Computed values

crystal  space group  case  method  remark  result
La4AsP2Te  P2/m  -  r2SCAN+rVV10  -  interband ε2 at 3 eV 7.5; interband ε2 at 5 eV 7.6
HfAuGa2  P4/mmm  -  r2SCAN  -  K0 132 GPa
VCoNi  Cmcm  -  r2SCAN  -  mean atomic volume 11 Å^3/atom
Ag3BiF7  Cm  -  r2SCAN  -  elastic tensor component C46 -1.6 GPa
film of Ru on AlN(0001)  -  -  r2SCAN  -  interfacial energy γ 2.92 J/m²
ScMg6Zr  P4/mmm  -  r2SCAN  -  density of states at the Fermi energy 0.26 per eV per atom
cubic YSe(100) on a cubic InP(100) substrate, lattice match 2  -  -  r2SCAN+rVV10  -  shortest interfacial contact distance 2.67 Å; potential step due to the interface dipole -3.54 eV
WPt5  P-62m  at 4.5 GPa  r2SCAN  -  lowest Γ-point phonon frequency excluding acoustic modes (imaginary reported as negative) 77.27 cm^-1
Pd4In3Ga4  Immm  -  r2SCAN  -  number of electrons in occupied 4d states per Pd atom 9.3; palladium 4d band centre (filled states only, Fermi level at zero) -3.64 eV; number of electrons in occupied 5s states per In atom 1.1; indium 5s band centre (filled states only, Fermi level at zero) -5.86 eV; number of electrons in occupied 5p states per In atom 1.9; indium 5p band centre (filled states only, Fermi level at zero) -3.97 eV
half-Heusler NbRuSb  F-43m  -  PBEsol  -  mean atomic volume 19 Å^3/atom
LiGaI4  P21/c  -  r2SCAN+rVV10  -  distance to the convex hull 0.0 meV per atom; atomisation energy per atom 2.59 eV per atom; crystal density 4.50 g/cm3; formation energy per atom including spin-orbit coupling -0.831 eV per atom
amorphous B0.7Ba0.3O1.35 on GaN  -  -  dielectric-dependent PBE0  a learned potential made the glass  calculated Eg,ins 7.667 eV